Simulation summary

Formula; Space group; Case; Theory; Result
Mg2ScZn; F-43m, cubic; neutral Sc on the Mg site (Sc_Mg) (next to 4 Mg and 4 Zn), 32-atom cell; mTASK; density of states within about 0.4 eV of the Fermi level 0.391 states/eV per atom
Nb2Cr3Si; P63/mmc, hexagonal; -; BEEF-vdW; density of states within about 0.4 eV of the Fermi level 0.638 states/eV per atom
HfTaV2Ge2; P4mm, tetragonal; -; r²SCAN+D3(BJ)-ATM; density of states within about 0.4 eV of the Fermi level 0.423 states/eV per atom
In3Ga2PSb4; Imm2, orthorhombic; As dopant on a Sb site (As_Sb) (site 1 of 4), 1 in 12; r²SCAN; density of states within about 0.4 eV of the Fermi level 0.043 states/eV per atom
In3SbS2; Fmmm; -; HSE06; density of states within about 0.4 eV of the Fermi level 0.265 states/eV per atom
Ti4InBiN2; P-6m2, hexagonal; neutral Bi on the Ti site (Bi_Ti) (site 2 of 2), 32-atom cell; r²SCAN; density of states within about 0.4 eV of the Fermi level 0.594 states/eV per atom
TaNbSi2P2; Pm, monoclinic; -; HISS; density of states within about 0.4 eV of the Fermi level 0.292 states/eV per atom
Ba4Ag2Ga; R-3m, rhombohedral; Pt dopant on an Ag site (Pt_Ag), 1 in 8; PBEsol; density of states within about 0.4 eV of the Fermi level 0.806 states/eV per atom
TiRh5; Cmmm, orthorhombic; -; HSE06; density of states within about 0.4 eV of the Fermi level 0.692 states/eV per atom
Zr8C4O; P-4m2, tetragonal; +1.5% biaxial strain in the (001) plane; r²SCAN-L; density of states within about 0.4 eV of the Fermi level 0.540 states/eV per atom
Sr4MoO6; R-3c, rhombohedral; K dopant on a Sr site (K_Sr) (6-fold site), 1 in 16; r²SCAN; "density of states within about 0.4 eV of the Fermi level 0.241 states/eV per atom; spin polarisation near the Fermi level 96.79 %; net spin moment of the cell 7 μB; largest spin moment on one atom 1.426 μB"
Pt6CuSb; Fm-3m; Bi substituting for Sb, 1 in 4; r²SCAN+SOC; density of states within about 0.4 eV of the Fermi level 0.707 states/eV per atom